Crystal & Symmetry & Method & Result \\
\hline
LiNbS2 & P-6m2 & DFT (r2SCAN) & unit cell volume 65.28 Å³; number of formula units Z 1 \\
Ti$_6$O & P-31m & DFT (PBEsol) & unit cell volume (Z = 1) 103.7 Å³ \\
Rh3Ag2 & R-3m & DFT (r2SCAN) & cell volume (hexagonal axes) 225.6 Å³; number of atoms in the cell 15; volume per atom 15.04 Å³ \\
Rh4GaAl3 & P4/mmm & PET-MAD-S 1.6 (machine-learned potential) & volume of the unit cell (8 atoms) 106.3 Å³ \\
Li2SrTiO4 & I-42m & hybrid DFT (HSE06) & volume of the unit cell 192.5 Å³; number of atoms in the cell 16; volume per atom 12.03 Å³ \\
(NH4)2NaGaF6 & Fm-3m & r2SCAN+rVV10 & unit cell volume (72 atoms) 594.7 Å³; volume per atom 8.260 Å³ \\
Zn$_2$CoF$_6$ & Pbcn & r2SCAN+U & volume of the unit cell (Z = 4) 411.1 Å³; volume per atom 11.42 Å³ \\
MgTi$_3$O$_6$ & R-3 & r2SCAN+rVV10 & conventional cell volume (hexagonal axes) 318.8 Å³; number of formula units Z 3 \\
Fe5Pt3Ni2 & P4/mmm & DFT (PBEsol) & volume of the unit cell (10 atoms) 125.1 Å³ \\
Y$_4$TiSb$_5$ & I4/m & MACE-MPA-0 (machine-learned potential) & volume of the unit cell (20 atoms) 564.9 Å³ \\
Ge$_3$Si$_3$N$_8$ & Pm & DFT (PBEsol) & cell volume 162.8 Å³; number of formula units Z 1 \\
Ni$_2$Cu$_3$ & I4/mmm & EAM (force field) & cell volume V (10 atoms) 116.1 Å³ \\
TiSe$_2$ & Pa-3 & r2SCAN+D3(BJ) & unit-cell volume 247.3 Å³; number of atoms in the cell 12 \\
WMoIrAg & Pmma & DFT (PBEsol) & volume of the unit cell 120.7 Å³; number of atoms in the cell 8 \\
Sc$_2$AlN$_3$ & I4/mmm & SevenNet-l3i5 (machine-learned potential) & unit-cell volume 127.9 Å³; number of atoms in the cell 12 \\
YSc$_2$GaC & P4/mmm & r2SCAN-L & volume of the unit cell (5 atoms) 96.93 Å³ \\
TiNb$_3$Mo$_2$C$_3$ & P3m1 & optPBE-vdW & cell volume V (Z = 1) 121.5 Å³ \\
BaPdPbSi$_2$ & I4mm & DFT (LDA) & volume of the conventional unit cell (Z = 2) 221.3 Å³ \\
CdZnS$_2$ & R3m & DFT (LDA) & cell volume (hexagonal axes, 12 atoms) 257.0 Å³ \\
CaVSiO$_4$F & C2/c & r2SCAN+U & unit cell volume (Z = 4) 375.0 Å³ \\
InGa$_5$As$_6$ & R3 & DFT (r2SCAN) & unit cell volume (hexagonal axes) 850.8 Å³; number of atoms in the cell 36 \\
Na$_3$Th(PO$_4$)(P$_2$O$_7$) & P-1 & DFT (r2SCAN) & volume of the unit cell 454.0 Å³; number of atoms in the cell 36; volume per atom 12.61 Å³ \\
La$_2$Mn$_3$Sb$_3$O$_{14}$ & C2/m & r2SCAN+U & unit-cell volume 558.8 Å³; number of formula units Z 2 \\
K$_3$Sr(CO$_3$)(PO$_4$) & P2$_1$/m & DFT (r2SCAN) & conventional cell volume 417.6 Å³; number of atoms in the cell 26; volume per atom 16.06 Å³ \\